Simulation summary

Q: What does GGA-PBEsol give for Mg3P2 (space group P-3m1)?
A: The lowest ω_opt(Γ) (< 0 if imaginary) is 162.3 1/cm, the mean clamped-ion dielectric constant is 9.298, the mean coefficient of linear thermal expansion at T = 300 K is 15.50 10⁻⁶/K, the CTE perpendicular to c at 300 K is 13.29 10⁻⁶/K, the α_c at 300 K is 19.93 10⁻⁶/K and the mode-averaged Grüneisen parameter at T = 300 K is 1.538.

Q: What does r²SCAN give for a (10-11)-oriented Co5Y surface (space group P6/mmm) (a half layer of Co termination above Co and YCo2)?
A: The E_vac − E_F is 4.03 eV.

Task: estimate the r²SCAN result for ScZnAl (space group P63/mmc).
Answer: CIE 1976 lightness 74, a* 2, CIE 1976 b* coordinate 9 and CIELAB chroma 9

Task: estimate the r²SCAN result for a neutral W vacancy (next to 6 C) in WTaCN (space group P-6m2) (32-atom cell, μ_i = μ_i(pure element)).
Answer: formation energy E_f 6.39 eV

Task: estimate the r²SCAN result for GdNi12B6 (space group R-3m).
Answer: modulus of elasticity in shear 107 GPa, Young's modulus 274 GPa, Poisson's ratio 0.29, mass density 8.18 g/cm3, bulk modulus B 213 GPa and elastic anisotropy index Aᵁ 0.16

Q: What does HSE06 give for CuBa2O2F2 (space group I4/mmm)?
A: The theoretical minimum direct band gap is 3.53 eV.

Task: estimate the r²SCAN result for Ni4TiHf2Sb4 (space group I-42m) (remark: signs depend on the cell's orientation).
Answer: ionic contribution to the Pockels coefficient r41 -0.47 pm/V and ionic contribution to the Pockels coefficient r63 -0.47 pm/V

Task: estimate the r²SCAN result for Cr2NaRb3O8 (space group P-3m1).
Answer: energy above hull (E_hull) 0.0 meV/atom, E_coh per atom 4.50 eV/atom and mass density 3.57 g/cm3

Q: What does r²SCAN give for CuMg3Ge2 (space group Pnma)?
A: The bare plasma frequency ω_pl is 3.44 eV, the root-mean-square Fermi velocity is 5.00 ×10⁵ m/s, the figure of merit ρ_0λ is 22.0 ×10⁻¹⁶ Ω m², the lowest plasma frequency ω_p is 2.93 eV, the maximum plasma energy ħω_p is 4.27 eV and the resistivity–mean free path product along the best axis is 15.5 ×10⁻¹⁶ Ω m².

Task: estimate the r2SCAN+rVV10 with HSE06 band edges result for a cubic Rb2Te(111)/cubic Ge(111) heterostructure.
Answer: valence-band edge of Rb2Te above that of Ge -2.38 eV and conduction-band edge of Rb2Te above that of Ge -0.526 eV

Task: estimate the r²SCAN result for Ga2ZnMg2 (space group Amm2).
Answer: R(450 nm) 80 %, R(550 nm) 80 %, R(633 nm) 79 % and R(650 nm) 79 %

Q: What does r²SCAN give for ZnTiY2As2O2 (space group P-4m2)?
A: The resistivity × MFP, worst axis is 352 ×10⁻¹⁶ Ω m².

Q: What does HSE06 give for Mg3Se2S (space group P-3m1)?
A: The theoretical minimum direct band gap is 3.71 eV.

Task: estimate the PBEsol+DMFT result for FePO4 (space group C2).
Answer: largest screened d-shell local moment in the paramagnetic phase 4.704 Bohr magnetons and highest instantaneous on-site magnetic moment of the d electrons 4.731 Bohr magnetons

Q: What does r2SCAN+rVV10 give for AuBS2 (space group C2/c)?
A: The single-layer electron affinity is 3.61 eV, the monolayer thickness excluding van der Waals radii is 2.08 angstrom, the interlayer d-spacing of the bulk is 4.88 angstrom and the minimum interlayer atom–atom distance is 3.46 angstrom.

Q: What does r²SCAN give for a (0001)-oriented WC-type HfS surface (space group P-6m2)?
A: The E_vac − E_F is 5.02 eV.